{"formula": "mohite (Cu₂S₃Sn)", "experimental value": "Cu2S3Sn (phase not stated): hole mass 1.8 m_e", "xc": "HSE06 + SOC", "m_h* in the heaviest direction [m_0]": 1.8, "hole DOS mass m_dh [m_0]": 0.99, "N_V (300 K) [cm⁻³]": 2.5e+19}
{"formula": "HgCd5O6", "sg": "C2/m", "xc": "HSE06 + SOC", "m_h* in the heaviest direction [m_0]": 6.2, "hole DOS mass m_dh [m_0]": 2.2, "N_V (300 K) [cm⁻³]": 8e+19}